Simulation summary

PbBaSe2 (space group No. 25) was studied in r²SCAN+rVV10 shifted to the HSE06 gap, where its computed absorption threshold measured from the band-gap energy equals 0.13 eV, its optical absorption edge at 10 μm⁻¹ (direct transitions only) equals 2.28 eV, its direct absorption coefficient at 589 nm equals 5.2 per μm and its ideal solar cell efficiency for a 0.5 μm thick absorber with direct absorption only equals 26.2 %.
Within HSE06 with spin–orbit coupling, GaN/In0.125Al0.25Ga0.625N on In0.125Ga0.875N(0001) is found to have a conduction-band offset (second layer minus the first layer) of -0.021 eV, a computed E_g(first layer) of 3.040 eV and a computed E_g(second layer) of 3.146 eV.
CuSbSe (space group No. 31) was studied in DFT (r2SCAN), where its C44 equals 31.0 GPa, its C55 equals 25.1 GPa and its C66 equals 17.3 GPa.
melt-quenched amorphous Hf-Ti-O (cation ratio Hf:Ti = 51:49) was studied in r²SCAN+rVV10 (remark: a learned potential made the glass), where its mass density ρ_m equals 6.91 g/cm3.